Computed values

formula	symmetry	system	functional	remark	result	measured
EuO$_{4}$Se	Cmcm	-	DFT-r2SCAN	-	volume 16.2 Å³ per atom	-
CoLa$_{4}$Sn$_{2}$	P2$_{1}$/m	-	DFT-r2SCAN	-	shear modulus 18.4 GPa; Young's modulus 48.2 GPa; Poisson ratio 0.31; density 6.47 g/cm³; hydrostatic bulk modulus 40.9 GPa; universal anisotropy index 2.2	-
LiLaPdGe2	I-4m2	-	DFT-r2SCAN	-	electrons per atom (filled shells, Ge 4s) 1.4; band centre from the Fermi level (filled shells, Ge 4s) -8.43 eV; electrons per atom (filled shells, Ge 4p) 3.0; band centre from the Fermi level (filled shells, Ge 4p) -2.38 eV	-
ordered BeSn$_{0.5}$Ge$_{0.5}$As$_{2}$	I$\bar{4}$	-	strained cells' stresses (r²SCAN)	-	longitudinal modulus, as AMSET was given it 140 GPa	-
EuB$_{6}$ (europium hexaboride)	Pm$\bar{3}$m	at the r2SCAN geometry	DFT-HSE06	-	computed band gap 0.00 eV	-
MgNiCo5O12	P1	-	r²SCAN+U+rVV10	-	largest spin moment within a sphere 1.01 μB	-
Br$_{4}$CsMgTl	P2$_{1}$/m	-	r²SCAN+rVV10	-	field gradient Vzz (Cs) 3.22 ×10²¹ V/m²; field gradient's asymmetry (Cs) 0.89; quadrupole coupling size (Cs) 0.267 MHz; highest NQR line (Cs) 0.052 MHz; field gradient Vzz (Tl) 7.51 ×10²¹ V/m²; field gradient's asymmetry (Tl) 0.61	-
ordered CoSi$_{0.75}$Ge$_{1.25}$	P$\bar{4}$3m	-	DFT (LDA)	-	volume 13.5 Å³ per atom	-
C$_{2}$H$_{18}$N$_{8}$O$_{8}$P$_{2}$	P$\bar{1}$	-	r²SCAN+rVV10 shifted to the HSE06 gap	-	refractive index at 589 nm (at 7° from b) 1.51; refractive index at 589 nm (at 33° from c) 1.61; refractive index at 589 nm (at 24° from a) 1.64	-
interface of In$_{x}$Al$_{1-x}$As (x = 0.6875) with In$_{0.875}$Ga$_{0.125}$As$_{0.5625}$P$_{0.4375}$, pseudomorphic on In$_{0.6875}$Ga$_{0.3125}$As(001)	-	-	HSE06 with spin–orbit coupling	-	electron barrier from the first layer into the second -0.206 eV; hole barrier from the first layer into the second 0.00937 eV; computed first layer's gap 0.982 eV; computed second layer's gap 0.785 eV	-
CaRhZn$_{3}$	P4/nmm	-	DFT-r2SCAN	-	net moment 0.00 μB per atom	-
HoCrO4	I4122	-	r²SCAN+U	4f levels left out	energy above hull 0.0 meV/atom; density 6.00 g/cm³; net moment without 4f moments 1 μB per formula unit	-
Bi$_{2}$IrMg$_{8}$	C2/m	-	DFT-r2SCAN	-	resistivity times mean free path along worst axis 33.6 ×10⁻¹⁶ Ω m²	-
SrMg2Sn2	P4/nmm	-	DFT-r2SCAN	-	mean Bader basin volume (Sr) 22.5 Å³; mean Bader basin volume (Mg) 8.2 Å³; mean Bader basin volume (Sn) 50.7 Å³	-
AuInLa	P$\bar{6}$2m	-	DFT-r2SCAN	-	plasma energy 2.8 eV; root mean square Fermi speed 0.42 ×10⁶ m/s; states of both spins at Fermi level 0.43 per eV per atom; electron phonon coupling lambda 0.27; transport electron phonon coupling 0.31; phonon energy below which half of the transport coupling lies 8.9 meV	-
AlMnSi	I4mm	Si vacancy (VSi)	r²SCAN with HSE06 band edges	further charges may be stable	emission width at 300 K (hole capture at charge -4) 0.23 eV	-
Cs$_{4}$H$_{10}$Mg$_{3}$	Cmce	H vacancy (VH), 8f (0, 0.26, 0.35), at equilibrium with the competing phases the host would decompose into	r²SCAN with HSE06 band edges	-	formation energy with Fermi level in mid gap 0.00 eV	-
As$_{5}$B$_{4}$In	Imm2	-	PET-MAD-S 1.6 (machine-learned potential)	-	transverse speed of sound in a polycrystal 3.855 km/s; elastic Debye temperature 503.3 K	-
As$_{4}$B$_{2}$Ga$_{3}$N	R3m	in the unit cell of Ga$_{3}$B$_{2}$NP$_{4}$	DFT-r2SCAN	-	density of states within about 0.2 eV of the Fermi level 0.051 states/eV per atom	-
Ca$_{5}$In	P4/mmm	-	DFT-r2SCAN	-	width of hyperbolic range 0.00 eV; mean interband ε2 from 800 to 2500 nm 30	-
Zr5Mo	P4/mmm	-	DFT-r2SCAN	-	states at the Fermi level 1.50 per eV per atom	-
Al$_{6}$PtY$_{2}$	P$\bar{3}$m1	-	DFT-r2SCAN	-	states at Fermi level with spin-orbit coupling 0.42 per eV per atom; cohesive energy with spin-orbit coupling 4.52 eV/atom	-
CoMgRh$_{2}$	P4/mmm	-	r²SCAN with spin–orbit coupling	-	magnetic anisotropy constant -0.24 MJ/m³; magnetic anisotropy energy -0.083 meV per magnetic atom; spin magnetisation 0.80 T	-
AuV$_{4}$	I4/m	-	DFT-r2SCAN	-	lowest optical phonon at the zone centre (negative if imaginary) 140.4 cm⁻¹	-
Ba$_{3}$(BO$_{3}$)$_{2}$ (barium orthoborate)	R$\bar{3}$c	holes	HSE06 with spin–orbit coupling	The holes are so heavy that they may hop rather than move in bands, which the calculation assumes	highest power factor over relaxation time (300 K) 14 ×10¹⁰ W/(m K² s); highest power factor over relaxation time (600 K) 17 ×10¹⁰ W/(m K² s); highest power factor over relaxation time (900 K) 17 ×10¹⁰ W/(m K² s)	-
La$_{2}$Zr$_{2}$O$_{7}$ (lanthanum zirconium oxide)	Fd$\bar{3}$m	temperature: 300	Boltzmann equation in PET-MAD, on a structure that the potential relaxed and DFT didn't	-	mean lattice thermal conductivity at 300 K by the Boltzmann equation in a learned potential 2.26 W/(m K); lattice thermal conductivity in its best direction at 300 K by the Boltzmann equation in a learned potential 2.26 W/(m K); lattice thermal conductivity in its worst direction at 300 K by the Boltzmann equation in a learned potential 2.26 W/(m K); ratio of the best direction's lattice thermal conductivity to the worst's at 300 K by the Boltzmann equation in a learned potential 1.00; mean lattice thermal conductivity with one isotope of each element at 300 K by the Boltzmann equation in a learned potential 2.27 W/(m K); mean width of the phonons, as a share of their frequency, at 300 K by the Boltzmann equation in a learned potential 5.02 %	thermal conductivity = 1.56 W/(m K) (pyrochlore)
CaLa$_{5}$Y$_{6}$	C2/m	-	DFT-r2SCAN	-	shear modulus 19.3 GPa; Young's modulus 47.7 GPa; Poisson ratio 0.23; density 4.88 g/cm³; hydrostatic bulk modulus 30.0 GPa; universal anisotropy index 1.8	-
Ac$_{4}$N$_{2}$SSe$_{2}$	C2/m	-	r²SCAN+rVV10 shifted to the HSE06 gap	-	refractive index at 589 nm (along b) 2.66; refractive index at 589 nm (at 10° from c) 2.69; refractive index at 589 nm (at 30° from a) 2.77	-
Sr2NpO4	Pbam	-	DFT-HSE06	-	computed least direct gap 3.21 eV	-
Y4Te2SeS4	C2/m	-	r²SCAN+rVV10 and r²SCAN	-	electron Frohlich coupling 1.55; electron polaron binding 44 meV; electron polaron mass 0.78 m_e; hole Frohlich coupling 1.59; hole polaron binding 43 meV; hole polaron mass 0.91 m_e	-
Co$_{7}$W	P$\bar{6}$m2	temperature: 300 K	DFT-r2SCAN	-	median free path (heat carriers) 15 nm; median speed (heat carriers) 2.4 km/s; median lifetime (heat carriers) 6.0 ps	-
O$_{5}$PuRbSr$_{2}$	Immm	-	r²SCAN shifted to the HSE06 gap	-	onset of direct absorption at 1 per μm 3.31 eV; computed onset above band gap 0.46 eV; onset of direct absorption at 10 per μm 5.26 eV; direct absorption at 589 nm 0.00 per μm; efficiency of an ideal solar cell 0.5 μm thick by direct absorption 1.4 %	-